NaPr2IrO6 (P21/c) | r2SCAN meta-GGA | C11: 173 GPa | C12: 100 GPa | C13: 82.5 GPa | C22: 181 GPa | C23: 86.5 GPa | C33: 214 GPa
amorphous Ga25As13Sb7Se55 | r²SCAN with HSE06's shift (remark: a learned potential made the glass) | RI at 1550 nm: 2.888
rhombohedral Sc-Mg-Pd-Ga compound ScMgPd4Ga2 (R-3m) | r2SCAN meta-GGA | compression modulus: 137 GPa
trigonal lead bismuth oxide (PbBi2O6) (P-31m) | HSE06 hybrid DFT | computed direct gap E_g,dir: 1.788 eV
Y2Cu2Si3 (Cmcm) | r2SCAN meta-GGA | electron occupation of the 4d subshell per yttrium atom: 2.3 | mean energy of the filled yttrium 4d states measured from the Fermi level: -3.03 eV | electron occupation of the 3d subshell per copper atom: 9.7 | mean energy of the filled copper 3d states measured from the Fermi level: -3.81 eV | electron occupation of the 3p subshell per silicon atom: 3.1 | mean energy of the filled silicon 3p states measured from the Fermi level: -3.66 eV
orthorhombic Ca-Pt-Cd compound CaPtCd (Pnma) | r2SCAN meta-GGA | interband ε_2 at 0.5 eV: 43 | interband ε_2 at 0.75 eV: 39 | interband ε_2 at 1 eV: 27 | interband ε_2 at 1.25 eV: 21 | interband ε_2 at 1.5 eV: 17 | interband ε_2 at 2 eV: 15
(101) tetragonal Fe-Rh-Zn-Ga compound Fe2Rh4ZnGa surface (P4/mmm), terminated by a half-occupied layer of Rh over 2 Fe | r2SCAN meta-GGA | E_vac − E_F: 4.2 eV
C6H15AgF6N3P (P-1) | r²SCAN+rVV10 | principal EFG component V_zz at the Ag site: 20.7 ×10²¹ V/m² | Ag quadrupolar asymmetry parameter η_Q: 0.47 | principal EFG component V_zz at the P site: 0.167 ×10²¹ V/m² | P quadrupolar asymmetry parameter η_Q: 0.78
3R-MoSeS, p-type transport | r²SCAN with spin–orbit coupling (remark: The undoped crystal's own electrons and holes change the coefficient by 10 μV/K or more up to 10¹⁸ per cm³ at 900 K, and the second set's often at heavier doping and lower temperature too. Those values hang on the gap, and on giving electrons and holes the same relaxation time. r2SCAN usually makes a gap too narrow. HSE06 gives these bands a gap of 1.34 eV) | peak thermoelectric power factor per relaxation time at 900 K for a thermopower magnitude of 100 μV/K or more: 20 ×10¹⁰ W/(m K² s)
TaFeOsAl (F-43m) | r2SCAN meta-GGA | E above hull: 7 meV per atom | cohesive energy: 6.55 eV atom⁻¹ | mass per unit volume: 13.58 g/cm^3 | formation energy with SOC: -0.464 eV atom⁻¹
tetragonal niobium molybdenum silicide (Nb2MoSi2) (P4/mbm) | r2SCAN meta-GGA | total magnetic moment per atom: 0.0 μB per atom
tetragonal ThOSe (P4/nmm), Se-site vacancy, growth conditions giving the lowest defect formation energy | r²SCAN with HSE06 band edges (remark: further charges may be stable) | formation energy (E_F = E_g/2): -0.99 eV
monoclinic calcium aluminum oxide (CaAl2O4) (P21), compare: structure | LDA against the same structure relaxed again | total energy in the local density approximation minus that of the lower structure in the attempt's report: 74 meV per atom
monoclinic ordered Si0.5Ge0.5SSe (P21) | HSE06+D3(BJ) | average volume per atom: 24 Å^3/atom
orthorhombic cesium potassium lead bromide (CsK2Pb2Br7) (Imm2) | r²SCAN+rVV10 | average volume of cesium atoms by Bader partitioning: 45.7 Å3 | average volume of potassium atoms by Bader partitioning: 20.3 Å3 | average volume of lead atoms by Bader partitioning: 25.9 Å3 | average volume of bromine atoms by Bader partitioning: 44.3 Å3
hexagonal La-Ni-Ga compound LaNi2Ga3 (P6/mmm) | r2SCAN meta-GGA | principal EFG component V_zz at the La site: 10.6 ×10²¹ V/m² | La quadrupolar asymmetry parameter η_Q: 0.00 | magnitude of C_Q(La): 53.0 MHz | highest zero-field quadrupole resonance frequency of the La nuclei: 11.4 MHz | principal EFG component V_zz at the Ni site: 0.70 ×10²¹ V/m² | Ni quadrupolar asymmetry parameter η_Q: 0.00
rhombohedral strontium calcium yttrium selenide (Sr3CaY3Se8) (R-3m) | r²SCAN+rVV10 | ρλ product along the least favorable axis: 48.1 ×10⁻¹⁶ Ω m²
MnSbO4 (Pnc2) | HSE06 hybrid DFT | computed bandgap energy: 1.8 eV
trigonal cesium yttrium cadmium chloride (CsYCdCl6) (P312), in the CsYCdBr6 lattice | DFT (PBEsol) | computed direct gap E_g,dir: 3.861 eV
Mg2GeS4 (I-42m), at 300 K | r2SCAN meta-GGA | ω at 50% κ_ph accumulation (100 nm grains): 65 1/cm | ω at 90% κ_ph accumulation (100 nm grains): 206 1/cm
orthorhombic Gd-Sn compound Gd3Sn7 (Cmmm), 119Sn nuclear gamma resonance (NGR) spectrum | r2SCAN meta-GGA | site-averaged isomer shift δ_IS (CaSnO3 or SnO2 reference): 2.26 mm/s
rhombohedral Ge3In2S6 (R3m), in the Ge3Bi2S6 lattice | rVV10 | computed bandgap energy: 0.0 eV
3R-NbSe2, +1% biaxial strain in (0001), no Poisson relaxation | GFN1-xTB (tight binding) (remark: doubtful: it relaxed to a cell whose proportions differ from the given one's by over 8%) | minimum optical phonon frequency ω_min at the Γ point (imaginary modes negative): 88.15 1/cm
tetragonal Sr4BiPO (I4mm) | r²SCAN+rVV10 | compression modulus: 46 GPa